Q: What does r²SCAN give for Zn₃Ga₂Cr₁₂S₂₄ in I4̄m2, tetragonal?
A: The phonon contribution to the entropy (T = 50 K) is 49 J/(mol K), the phonon contribution to the entropy (T = 100 K) is 230 J/(mol K), the phonon contribution to the entropy (T = 200 K) is 648 J/(mol K), the phonon contribution to the entropy (T = 298 K) is 984 J/(mol K), the phonon contribution to the entropy (T = 600 K) is 1648 J/(mol K) and the phonon contribution to the entropy (T = 1000 K) is 2161 J/(mol K).

Task: estimate the r²SCAN result for ZrAsP in Pnma, orthorhombic.
Answer: convex hull distance ΔE_hull 54 meV atom⁻¹, cohesive energy 4.97 eV per atom, N(E_F) 0.10 per eV per atom, γ_band 0.72 mJ/(mol K²) and density 6.01 g/cm³

Q: What does r²SCAN give for MgRu₂Sn₂ in P4/mbm, tetragonal?
A: The convex hull distance ΔE_hull is 52 meV atom⁻¹, the cohesive energy is 4.30 eV per atom, the N(E_F) is 0.36 per eV per atom, the γ_band is 4.25 mJ/(mol K²), the density is 8.65 g/cm³ and the formation energy E_f calculated with spin–orbit coupling (SOC) is -0.133 eV per atom.

Q: What does r²SCAN give for Sc₅CoRh₂ in Pbam, orthorhombic?
A: The convex hull distance ΔE_hull is 38 meV atom⁻¹, the cohesive energy is 5.06 eV per atom, the N(E_F) is 0.42 per eV per atom, the γ_band is 7.84 mJ/(mol K²) and the density is 5.64 g/cm³.

Task: estimate the r2SCAN+rVV10 result for AgMg₂InSe₄ in I4̄2m, tetragonal.
Answer: molar heat capacity at constant volume at 50 K 74.4 J/(mol K), molar heat capacity at constant volume at 100 K 130.4 J/(mol K), molar heat capacity at constant volume at 200 K 175.2 J/(mol K), molar heat capacity at constant volume at 298 K 187.2 J/(mol K), molar heat capacity at constant volume at 600 K 196.8 J/(mol K) and molar heat capacity at constant volume at 1000 K 198.4 J/(mol K)

Q: What does r2SCAN+rVV10 give for SrPtSb in P6̄m2, hexagonal?
A: The convex hull distance ΔE_hull is 6 meV atom⁻¹, the cohesive energy is 4.68 eV per atom, the N(E_F) is 0.45 per eV per atom, the γ_band is 3.18 mJ/(mol K²), the density is 8.44 g/cm³ and the formation energy E_f calculated with spin–orbit coupling (SOC) is -1.034 eV per atom.

Q: What does r²SCAN give for PdIn in Pm-3m?
A: The convex hull distance ΔE_hull is 6 meV atom⁻¹, the cohesive energy is 3.82 eV per atom, the N(E_F) is 0.31 per eV per atom, the γ_band is 1.46 mJ/(mol K²) and the density is 10.53 g/cm³.

Task: estimate the r²SCAN result for ZnMnSeS in R3m, rhombohedral.
Answer: phonon contribution to the entropy (T = 50 K) 17.6 J/(mol K), phonon contribution to the entropy (T = 100 K) 48.0 J/(mol K), phonon contribution to the entropy (T = 200 K) 99.2 J/(mol K), phonon contribution to the entropy (T = 298 K) 134.8 J/(mol K), phonon contribution to the entropy (T = 600 K) 201.6 J/(mol K) and phonon contribution to the entropy (T = 1000 K) 252.0 J/(mol K)

Task: estimate the r²SCAN result for ZrPdGe in Pnma, orthorhombic.
Answer: molar heat capacity at constant volume at 50 K 19.5 J/(mol K), molar heat capacity at constant volume at 100 K 47.7 J/(mol K), molar heat capacity at constant volume at 200 K 66.0 J/(mol K), molar heat capacity at constant volume at 298 K 70.5 J/(mol K), molar heat capacity at constant volume at 600 K 73.8 J/(mol K) and molar heat capacity at constant volume at 1000 K 74.4 J/(mol K)

Task: estimate the r²SCAN result for LaAc₃N₄ in Cmmm, orthorhombic.
Answer: convex hull distance ΔE_hull 19 meV atom⁻¹, cohesive energy 5.54 eV per atom, N(E_F) 0.03 per eV per atom, γ_band 0.56 mJ/(mol K²), density 8.85 g/cm³ and formation energy E_f calculated with spin–orbit coupling (SOC) -1.333 eV per atom

Task: estimate the r²SCAN result for SrCo4Al8 in I4/mmm.
Answer: convex hull distance ΔE_hull 125 meV atom⁻¹, cohesive energy 4.13 eV per atom, N(E_F) 0.43 per eV per atom, γ_band 13.0 mJ/(mol K²) and density 4.69 g/cm³

Q: What does PBEsol+DMFT give for Co₂PtCu₃ in Amm2, orthorhombic?
A: The linear specific heat coefficient γ is 92.34 mJ/(mol K²).